Simulation summary

compound & space group & method & distance to the next valence band [eV] \\
\hline
orthorhombic Cs2P2Se6 & Immm, orthorhombic & r2SCAN+rVV10 & 0.09 \\
orthorhombic Cs2Bi2ZnSe5 & Pnma, orthorhombic & r2SCAN+rVV10 & 0.00 \\
rhombohedral CdAlSbSe & R3m, rhombohedral & r2SCAN+rVV10 & 0.00 \\
C11H9N5O6 & P-1 & r2SCAN+rVV10 & 0.01 \\